compound, theory, perpendicular interlayer spring constant per unit area (k_⊥) [GPa/nm], interfacial shear stiffness [GPa/nm], vertical gap between the layers' outermost atomic centres [angstrom]
BL CaPS₃, r2SCAN+rVV10, 42.0, 9.4, 3.219